First-principles data

Pb2Zn3S3Se2 in R3m
functional: PBEsol
average volume per atom: 25.2 Å³ per atom

VNb2W3 in P4/mmm, No. 123
functional: HSE06
average volume per atom: 15.9 Å³ per atom